Simulation summary

- tetragonal VRuPt₂ in P4/mmm: MS0 net moment 0.65 μB/formula unit
- orthorhombic Sr₁₆MnV₇O₃₂ in Pmmm: r²SCAN+U (remark: the magnetic order is undecided) net magnetic moment per formula unit 0.00 μB
- Ag3TeF8 in C222: r2SCAN magnetic moment per formula unit 1.00 μB
- cubic CoMgCr₄O₈ in F4̄3m: AM05 (remark: not the ground state) net moment per formula unit 14.80 μB